Computed values

Ti4MgN5 (Immm) by r²SCAN (remark: metallic, and in good metals electrons carry most of the heat) -> electronic heat conductivity λ_e at 300 K by the Wiedemann–Franz–Lorenz law 22 W/m·K, B/G ratio 1.34, speed of longitudinal sound waves 10.4 km s⁻¹, transverse sound velocity 6.35 km s⁻¹, average sound velocity 7.01 km s⁻¹, Debye temperature 985 K, minimum lattice contribution to the thermal conductivity 2.9 W/m·K
Ga3IrRh2 (P4/mmm) by r²SCAN (remark: metallic, and in good metals electrons carry most of the heat) -> electronic heat conductivity λ_e at 300 K by the Wiedemann–Franz–Lorenz law 50 W/m·K, B/G ratio 2.97, speed of longitudinal sound waves 5.11 km s⁻¹, transverse sound velocity 2.46 km s⁻¹, average sound velocity 2.77 km s⁻¹, Debye temperature 345 K, minimum lattice contribution to the thermal conductivity 0.98 W/m·K
Sr2NiZnN (P4/mmm) by r²SCAN (remark: metallic, and in good metals electrons carry most of the heat) -> electronic thermal conductivity at 300 K from the Wiedemann–Franz law (PBEsol) 43 W/m·K, B/G ratio 1.89, speed of longitudinal sound waves 4.60 km s⁻¹, transverse sound velocity 2.57 km s⁻¹, average sound velocity 2.86 km s⁻¹, Debye temperature 308 K, minimum lattice contribution to the thermal conductivity 0.71 W/m·K
Pt3Rh (I4/mmm) by r²SCAN (remark: metallic, and in good metals electrons carry most of the heat) -> electronic heat conductivity λ_e at 300 K by the Wiedemann–Franz–Lorenz law 57 W/m·K, B/G ratio 2.80, speed of longitudinal sound waves 4.42 km s⁻¹, transverse sound velocity 2.18 km s⁻¹, average sound velocity 2.44 km s⁻¹, Debye temperature 295 K, minimum lattice contribution to the thermal conductivity 0.80 W/m·K
CaPdPtGa2 (I-4m2) by r²SCAN (remark: metallic, and in good metals electrons carry most of the heat) -> electronic heat conductivity λ_e at 300 K by the Wiedemann–Franz–Lorenz law 33 W/m·K, B/G ratio 3.43, speed of longitudinal sound waves 3.86 km s⁻¹, transverse sound velocity 1.77 km s⁻¹, average sound velocity 1.99 km s⁻¹, Debye temperature 224 K, minimum lattice contribution to the thermal conductivity 0.59 W/m·K
Ni4LaGe (Cmmm) by r²SCAN (remark: metallic, and in good metals electrons carry most of the heat) -> electronic heat conductivity λ_e at 300 K by the Wiedemann–Franz–Lorenz law 27 W/m·K, B/G ratio 2.66, speed of longitudinal sound waves 5.03 km s⁻¹, transverse sound velocity 2.52 km s⁻¹, average sound velocity 2.83 km s⁻¹, Debye temperature 345 K, minimum lattice contribution to the thermal conductivity 0.94 W/m·K
ordered Zr0.75Ti0.25Si (Pm) by r²SCAN (remark: metallic, and in good metals electrons carry most of the heat) -> electronic heat conductivity λ_e at 300 K by the Wiedemann–Franz–Lorenz law 34 W/m·K, B/G ratio 1.51, speed of longitudinal sound waves 7.27 km s⁻¹, transverse sound velocity 4.31 km s⁻¹, average sound velocity 4.77 km s⁻¹, Debye temperature 553 K, minimum lattice contribution to the thermal conductivity 1.3 W/m·K
Zn2RuSc (I4/mmm) by r²SCAN (remark: metallic, and in good metals electrons carry most of the heat) -> electronic heat conductivity λ_e at 300 K by the Wiedemann–Franz–Lorenz law 48 W/m·K, B/G ratio 2.79, speed of longitudinal sound waves 5.13 km s⁻¹, transverse sound velocity 2.53 km s⁻¹, average sound velocity 2.84 km s⁻¹, Debye temperature 343 K, minimum lattice contribution to the thermal conductivity 0.93 W/m·K